DFT results

orthorhombic K6P5Zn (space group No. 59) | r²SCAN+rVV10 | mean Bader basin volume V_Bader of K 23.4 Å3 | mean Bader basin volume V_Bader of Zn 18.7 Å3 | mean Bader basin volume V_Bader of P 37.1 Å3
In6NSb2PAs2 (space group Cm) | MACE-MPA-0 (machine-learned potential) | cell volume per atom 28.3 Å3/atom
hexagonal O11SrTa4 (space group No. 182), neutral Sr vacancy (V(Sr)), Sr-rich | r2SCAN | Δμ_tot 0.0 Bohr magnetons
orthorhombic BrI5Ti2 (space group No. 38) | r²SCAN+U+rVV10 | E_form -0.99 eV per atom
hexagonal Ga5HO8 (space group No. 186) | r2SCAN | position of the strongest infrared absorption band 439 cm-1 | band strength A of the most intense IR absorption 2645 km/mol | total infrared intensity 9913 km/mol | highest polar longitudinal optical phonon frequency 3562 cm-1
Zr3MnAl3Si2 (space group P-62m) | r2SCAN | net magnetic moment μ 0.00 Bohr magnetons per atom
Ca2LaNi4Ga2 (space group C2/m) | r2SCAN | modulus of rigidity (G) 28.5 GPa | E-modulus 75.9 GPa | ν 0.33 | D_calc 5.86 g/cc | bulk modulus (K) 73.7 GPa | A^U 1.1
rhombohedral AlCo10Mo (space group No. 148) | SevenNet-l3i5 (machine-learned potential) | cell volume per atom 11.3 Å3/atom
cubic Al2CCoTa3 (space group No. 227) | r2SCAN | distance between the nearest tantalum and carbon atoms 2.17 Å | distance between the nearest cobalt and aluminum atoms 2.49 Å
tetragonal Ge2LaRuSc (space group No. 119) | r2SCAN | La 5d partial density of states at the Fermi level per eV per La atom 0.76 | La 4f partial density of states at the Fermi level per eV per La atom 0.063 | Sc 3d partial density of states at the Fermi level per eV per Sc atom 0.35 | Ru 4d partial density of states at the Fermi level per eV per Ru atom 0.92 | Ge 4s partial density of states at the Fermi level per eV per Ge atom 0.031 | Ge 4p partial density of states at the Fermi level per eV per Ge atom 0.24
CuCdGaS3 (space group Cc), P1 order with 71% unlike pairs | SevenNet-0 (machine-learned potential) | compression modulus 62 GPa
Ba4GeP (space group I41/amd) | r2SCAN | bare plasma frequency ωpl 1.98 eV | square root of the mean-square Fermi velocity 5.22 ×10⁵ m/s | resistivity–mean free path product (ρλ) 67.5 ×10⁻¹⁶ Ω m² | lowest Drude plasma frequency 1.93 eV | Drude plasma energy (maximum over directions) 2.01 eV | resistivity × MFP along the best axis 65.3 ×10⁻¹⁶ Ω m²
MoO3(100) covered by MgO(100) | r²SCAN+rVV10 with HSE06 band edges | valence band offset of MgO with respect to MoO3 1.91 eV | conduction band offset of MgO with respect to MoO3 5.40 eV
GaAlO3 (space group R32), Mg on Ga's site | DD-RSH-CAM (remark: further charges may be stable) | zero-phonon energy for electron capture at a centre of charge 0 5.68 eV | relaxation energy E_rel (electron capture, initial charge 0) 1.68 eV | average phonon energy ⟨ħω⟩ for electron trapping at a defect of charge 0 66 meV | lower bound on the Huang–Rhys factor S for electron capture in charge state 0 25.3 | classical electron capture barrier ΔEb (initial charge 0) 2.39 eV | luminescence band maximum for radiative capture of an electron by the defect with charge 0 4.01 eV
monoclinic Bi2CuPd8 (space group No. 12) | r2SCAN | electronic DOS at the Fermi energy 0.47 per eV per atom
orthorhombic CaGa3Zn2 (space group No. 71) | r2SCAN | resistivity × MFP, worst axis 24.9 ×10⁻¹⁶ Ω m²